DFT results

formula, symmetry, method, remark, formation energy [eV/atom]
GaAl3Pt4, #229, rSCAN, doubtful: it includes the strain energy of another functional's geometry, -0.86